Task: estimate the AMSET (on r²SCAN's bands) result for HP-Bi2O3 [P31c].
Answer: electron mobility (μ<sub>e</sub>) in the PD 65.2 cm2/V·s and hole drift mobility in the photodiode 6.1 cm2/V·s

Task: estimate the AMSET (on r²SCAN's bands) result for Ge2 O7 Sm2 [No. 12].
Answer: electron mobility (μ<sub>e</sub>) in the PD 24.8 cm2/V·s and hole drift mobility in the photodiode 1.2 cm2/V·s